Formula	Space group	Method	Result
tetragonal Al<sub>2</sub>Cu<sub>4</sub>Ti<sub>3</sub>	I4/mmm, No. 139	DFT (r2SCAN)	cell volume V (Z = 2) 251.3 Å³
tetragonal Ge<sub>2</sub>LaMnTi	I-4m2, No. 119	DFT (PBEsol)	cell volume V 187.5 Å³; number of formula units Z 2
Ga2NP	P3m1	WC	cell volume V 126.4 Å³; number of formula units Z 2
orthorhombic Nb<sub>2</sub>O<sub>6</sub>Sr	Pbam, No. 55	DFT (r2SCAN)	cell volume V 240.7 Å³; number of atoms in the cell 18; volume per atom 13.37 Å³